With r2SCAN with HSE06 band edges, we obtain for interstitial Mg (Mg$_\text{i}$) in MgSe$_{2}$O$_{5}$ [Pbcn, orthorhombic] (at the chemical potential limit most favorable to the defect) (remark: further charges may be stable) a formation energy with the Fermi level at midgap of 3.62 eV.